Computed values

According to r2SCAN, PtSc6S4 in Cmcm has a mean Bader charge (Pt) of -2.82 e, a mean Bader charge (Sc) of 1.55 e and a mean Bader charge (S) of -1.62 e. According to r2SCAN+U+rVV10, NaCa$_2$MnCl$_8$ in #10 has a mean Bader charge (Na) of 0.89 e, a mean Bader charge (Ca) of 1.60 e, a mean Bader charge (Mn) of 1.64 e and a mean Bader charge (Cl) of -0.72 e. At the r2SCAN level, Bi4O4Se3 in Amm2 shows a mean Bader charge (Bi) of 1.76 e, a mean Bader charge (O) of -1.24 e and a mean Bader charge (Se) of -0.69 e. According to r2SCAN+rVV10, C7H10FO7PS in P-1 has a mean Bader charge (C) of -0.05 e, a mean Bader charge (H) of 0.39 e, a mean Bader charge (P) of 3.65 e, a mean Bader charge (O) of -1.41 e, a mean Bader charge (S) of 3.36 e and a mean Bader charge (F) of -0.69 e. At the r2SCAN+rVV10 level, Cs$_6$AuBr$_3$F$_2$ in #12 shows a mean Bader charge (Cs) of 0.84 e, a mean Bader charge (Au) of -0.76 e, a mean Bader charge (Br) of -0.82 e and a mean Bader charge (F) of -0.89 e. At the r2SCAN+U level, CrSn2V3(PO4)6 in P1 shows a mean Bader charge (Cr) of 2.00 e, a mean Bader charge (Sn) of 1.56 e, a mean Bader charge (V) of 2.26 e, a mean Bader charge (P) of 3.90 e and a mean Bader charge (O) of -1.47 e. According to r2SCAN, Rb$_2$TcClF$_5$ in #107 has a mean Bader charge (Rb) of 0.92 e, a mean Bader charge (Tc) of 2.27 e, a mean Bader charge (Cl) of -0.59 e and a mean Bader charge (F) of -0.70 e. At the r2SCAN level, Sc$_6$Zn$_2$ON in #225 shows a mean Bader charge (Sc) of 1.42 e, a mean Bader charge (Zn) of -2.41 e, a mean Bader charge (O) of -1.59 e and a mean Bader charge (N) of -2.09 e. At the r2SCAN level, Li$_2$UV$_2$S$_6$ in #12 shows a mean Bader charge (Li) of 0.91 e, a mean Bader charge (U) of 2.11 e, a mean Bader charge (V) of 1.47 e and a mean Bader charge (S) of -1.14 e. At the r2SCAN level, ZnGaON in Pmc21 shows a mean Bader charge (Zn) of 1.17 e, a mean Bader charge (Ga) of 1.76 e, a mean Bader charge (O) of -1.33 e and a mean Bader charge (N) of -1.60 e. According to r2SCAN, Y$_6$SbP$_3$S$_2$ in #12 has a mean Bader charge (Y) of 1.81 e, a mean Bader charge (Sb) of -1.73 e, a mean Bader charge (P) of -1.99 e and a mean Bader charge (S) of -1.56 e. At the r2SCAN level, Cs$_4$Pb$_9$ in #14 shows a mean Bader charge (Cs) of 0.72 e and a mean Bader charge (Pb) of -0.32 e. At the r2SCAN+rVV10 level, RbMgInBr4 in P21/m shows a mean Bader charge (Rb) of 0.87 e, a mean Bader charge (Mg) of 1.68 e, a mean Bader charge (In) of 0.73 e and a mean Bader charge (Br) of -0.82 e. According to r2SCAN, Ba$_3$Ni$_7$Al$_2$ in #166 has a mean Bader charge (Ba) of 1.09 e, a mean Bader charge (Ni) of -0.88 e and a mean Bader charge (Al) of 1.46 e. According to r2SCAN, PbSO3 in Pnma has a mean Bader charge (Pb) of 1.52 e, a mean Bader charge (S) of 2.59 e and a mean Bader charge (O) of -1.37 e. At the r2SCAN level, Ag$_6$Se$_2$F in #12 shows a mean Bader charge (Ag) of 0.32 e, a mean Bader charge (Se) of -0.58 e and a mean Bader charge (F) of -0.77 e. According to r2SCAN, BaAu$_2$GaSn in #119 has a mean Bader charge (Ba) of 1.34 e, a mean Bader charge (Au) of -1.00 e, a mean Bader charge (Ga) of 0.29 e and a mean Bader charge (Sn) of 0.37 e. According to r2SCAN, TaCoB$_4$ in #191 has a mean Bader charge (Ta) of 1.64 e, a mean Bader charge (Co) of 0.42 e and a mean Bader charge (B) of -0.51 e. According to r2SCAN, Rh$_2$Ga$_5$ in #15 has a mean Bader charge (Rh) of -0.97 e and a mean Bader charge (Ga) of 0.39 e. At the r2SCAN level, Fr$_3$LuF$_6$ in #87 shows a mean Bader charge (Fr) of 0.93 e, a mean Bader charge (Lu) of 2.33 e and a mean Bader charge (F) of -0.85 e. According to r2SCAN, Ce$_2$VCdAs$_2$O$_2$ in #115 has a mean Bader charge (Ce) of 2.01 e, a mean Bader charge (V) of 0.94 e, a mean Bader charge (Cd) of 0.24 e, a mean Bader charge (As) of -1.28 e and a mean Bader charge (O) of -1.32 e. At the r2SCAN level, Sr3AlGe3 in C2/m shows a mean Bader charge (Sr) of 1.31 e, a mean Bader charge (Al) of 1.11 e and a mean Bader charge (Ge) of -1.68 e. At the r2SCAN level, Ti3CoIr2 in Cmmm shows a mean Bader charge (Ti) of 1.47 e, a mean Bader charge (Co) of -0.87 e and a mean Bader charge (Ir) of -1.77 e. At the r2SCAN level, quartz-type GeO$_2$ shows a mean Bader charge (Ge) of 2.55 e and a mean Bader charge (O) of -1.28 e.